At the r²SCAN level, Li2CdGeF8 in Cmmm shows an E_hull of 68 meV atom⁻¹, an E_coh per atom of 4.04 eV atom⁻¹ and a mass density of 4.19 g/cm3.

According to PBEsol0, BiTeSe in C2/m has a computed energy gap of 1.19 eV.